[r²SCAN+rVV10 with HSE06 band edges] Fdd2 Au2O3(010) on Pnnm OsAs2(010): VBM of Au2O3 relative to OsAs2 = -0.736 eV, CBM of Au2O3 relative to OsAs2 = 0.511 eV
[r²SCAN+rVV10 with HSE06 band edges] hexagonal AlN(10-10) on top of orthorhombic Al4CO4(110): VBM of AlN relative to Al4CO4 = -0.0760 eV, CBM of AlN relative to Al4CO4 = 0.360 eV
[r²SCAN+rVV10 with HSE06 band edges] orthorhombic LaScO3(100) on top of cubic Si(110): VBM of LaScO3 relative to Si = -3.38 eV, CBM of LaScO3 relative to Si = 1.35 eV; vs measured: the interface of Si with LaScO3: valence band offset 2.5 eV (in size, film, internal photoemission); the interface of Si with LaScO3 (amorphous): conduction band offset 2 eV (LaScO3's edge is the higher, film, internal photoemission and photoconductivity)
[r²SCAN+rVV10 with HSE06 band edges] rock-salt TmN(100) on top of hexagonal ZnO(10-10) (remark: 4f levels left out): VBM of TmN relative to ZnO = 2.07 eV, CBM of TmN relative to ZnO = 0.485 eV
[r²SCAN+rVV10 with HSE06 band edges] rock-salt CdO(100) on top of rhombohedral Al2O3(0001): VBM of CdO relative to Al2O3 = 1.71 eV, CBM of CdO relative to Al2O3 = -5.61 eV
[r²SCAN+rVV10 with dielectric-dependent hybrid r²SCAN band edges] I-42d CuAlSe2(110) on F-43m BeTe(110): VBM of CuAlSe2 relative to BeTe = -0.39 eV
[r²SCAN+rVV10 with HSE06 band edges] cubic NaCl(100) on top of orthorhombic Bi2GeO5(100): VBM of NaCl relative to Bi2GeO5 = -0.244 eV, CBM of NaCl relative to Bi2GeO5 = 2.91 eV
[r²SCAN+rVV10 with HSE06 band edges] cubic CaO(100) on top of rock-salt MgO(100): VBM of CaO relative to MgO = 0.789 eV, CBM of CaO relative to MgO = -0.592 eV
[r²SCAN+rVV10 with HSE06 band edges] cubic GaP(100) on top of cubic Cu3NbS4(100), coincidence cell 2: VBM of GaP relative to Cu3NbS4 = 1.42 eV, CBM of GaP relative to Cu3NbS4 = 1.05 eV
[r²SCAN+rVV10 with HSE06 band edges] Pnma LaAsTe(001) on R-3m CuAlO2(01-12): VBM of LaAsTe relative to CuAlO2 = 1.99 eV, CBM of LaAsTe relative to CuAlO2 = -1.06 eV
[r²SCAN+rVV10 with HSE06 band edges] trigonal Ge2Sb2Te5(0001) on top of trigonal PtS2(0001): VBM of Ge2Sb2Te5 relative to PtS2 = 0.79 eV, CBM of Ge2Sb2Te5 relative to PtS2 = -0.08 eV
[r²SCAN+rVV10 with dielectric-dependent hybrid r²SCAN band edges] tetragonal CuGaS2(110) on top of tetragonal CuAlS2(110): VBM of CuGaS2 relative to CuAlS2 = 0.41 eV
[r²SCAN+rVV10 with HSE06 band edges] cubic TiNiSn(110) on top of zinc-blende AlSb(100), coincidence cell 2: VBM of TiNiSn relative to AlSb = 0.0523 eV, CBM of TiNiSn relative to AlSb = -0.907 eV
[r²SCAN+rVV10 with HSE06 band edges] cubic HfO2(111) on top of orthorhombic PbZrO3(011): VBM of HfO2 relative to PbZrO3 = -1.24 eV, CBM of HfO2 relative to PbZrO3 = 0.66 eV
[r²SCAN+rVV10 with HSE06 band edges] cubic BaTe(100) on top of ferroelectric orthorhombic HfO2(100): VBM of BaTe relative to HfO2 = 3.13 eV, CBM of BaTe relative to HfO2 = -0.86 eV
[r²SCAN+rVV10 with dielectric-dependent hybrid r²SCAN band edges] I-42d MgGeAs2(110) on I-42d MgGeP2(110) (remark: not checked against measurements): VBM of MgGeAs2 relative to MgGeP2 = 0.49 eV, CBM of MgGeAs2 relative to MgGeP2 = -0.09 eV